DFT results

We ran r2SCAN with HSE06 band edges on antisite aluminum on the calcium sublattice in titanite-type CaAlTaO$_{5}$ (optimal growth conditions for forming the defect) and found that its formation energy (E$_{F}$ = E$_{g}$/2) is 0.78 eV.